DFT results

Compound  Symmetry  Method  Calculated smallest valence-to-conduction band separation at the same k-point [eV]  Calculated band-gap energy (incl. SOC) [eV]
LiAl(NH2)4  No. 14  hybrid DFT (HSE06)  5.01  5.01